Calculated properties

| compound | symmetry | system | theory | remark | result |
|---|---|---|---|---|---|
| Na2Al2Se3 | C2/m | - | r²SCAN | - | heat of formation -1.1 eV atom⁻¹ |
| ZrNbTiGe2 | Cmmm | - | PBEsol | - | V/N 17 Å³/atom |
| TbHg(111) on a Bi2Te3(0001) substrate | - | - | r2SCAN+rVV10 | this method failed a lab check: work of separation | interfacial work of separation 2.18 J m-2 |
| AuSbOS | P2_1 | - | r²SCAN | - | elastic stiffness constant C44 3.2 GPa; elastic stiffness constant C55 5.4 GPa; elastic stiffness constant C66 9.1 GPa; elastic stiffness constant C15 0.4 GPa; elastic stiffness constant C25 2.4 GPa; elastic stiffness constant C35 4.2 GPa |
| BaAg2GeSe2S2 | C2 | - | r2SCAN+rVV10 and r2SCAN | - | Fröhlich coupling constant α for holes 1.19; polaron binding energy Ep (holes) 24 meV; hole effective mass including the polaron correction 0.51 m_e; mean longitudinal optical phonon energy 20 meV |
| titanium(III) oxide | C2/m | - | r2SCAN+U | - | calculated smallest valence-to-conduction band separation at the same k-point 1.08 eV |
| Ba4SrO5 | I4/m | hydrogen interstitial (H_i) | DD-RSH-CAM | - | (+/−) CTL above the VBM 3.80 eV; (+/−) CTL below the CBM 1.00 eV |
| In7P5As2 | P1 | neutral In vacancy (site 5 of 7), 28-atom cell, from the pure elements | r2SCAN+SOC | doubtful: it includes the strain energy of another functional's geometry | E_f 4.4 eV |
| Cr3Ge on Ge(001) | - | - | r2SCAN with HSE06 band edges | - | n-SBH 0.52 eV; p-SBH 0.13 eV |
| PdSBrCl | P-1 | - | r2SCAN+rVV10 | - | Cl 3p PDOS per atom integrated over occupied states 5.4; occupied Cl 3p band center relative to the valence band maximum -3.07 eV |
| Pt6In2H | Fm-3m | - | r²SCAN | - | g(EF) 0.52 per eV per atom |
| LaYScAlO6 | R3 | under uniaxial strain of -1% in the [11-20] direction | HSE06 | - | calculated Eg (direct) 6.118 eV |